{"compound": "NF3", "space_group": "Fd-3", "method": "rev-vdW-DF2", "theoretical band gap [eV]": 6.52}
{"compound": "LiAg(NO3)2", "space_group": "C2/c", "method": "HSE06", "theoretical band gap [eV]": 3.56}
{"compound": "KNaCdSn", "space_group": "F-43m", "method": "TASK", "theoretical band gap [eV]": 0.00}
{"compound": "K4Na2Si6O15", "space_group": "C2/c", "method": "HSE06", "theoretical band gap [eV]": 5.99}
{"compound": "LaMgGeF", "space_group": "P4/nmm", "method": "r²SCAN", "theoretical band gap [eV]": 0.30}
{"compound": "zinc-blende GaN", "system": "-0.8% biaxial strain in the (001) plane", "method": "PBEsol", "theoretical band gap [eV]": 1.76, "experimental value": "unstrained GaN (sphalerite, F-43m): band gap = 3.27 eV"}
{"compound": "AlBN2", "space_group": "Pmc2_1", "method": "HSE06", "theoretical band gap [eV]": 5.51}
{"compound": "RhPdIn2", "space_group": "P4/mmm", "system": "started as P4/mmm (form 1)", "method": "LDA (VWN)", "theoretical band gap [eV]": 0.00}